Computed values

1. BaSrTcO4 (I4mm): HSE calculated band gap 2.85 eV
2. MgNi6ZnN2 (Fm-3m): r²SCAN Vzz(Mg) 0.00 ×10²¹ V/m², Vzz(Ni) 3.61 ×10²¹ V/m², Ni quadrupolar asymmetry parameter ηQ 0.02, size of the Ni NMR quadrupolar coupling CQ 14.1 MHz, maximum nickel nuclear quadrupole resonance (NQR) frequency 7.07 MHz, Vzz(Zn) 0.00 ×10²¹ V/m²
3. Pd14CuTe (Amm2): r²SCAN saturation magnetic polarisation Js 0.12 T, P(EF) -37 %
4. Ba6S5 (C2/m): r2SCAN+rVV10 modulus of rigidity 21.5 GPa, modulus of elasticity 53.8 GPa, ν 0.25, density 4.21 g/cm^3, bulk modulus under hydrostatic loading 36.1 GPa, universal anisotropy 0.84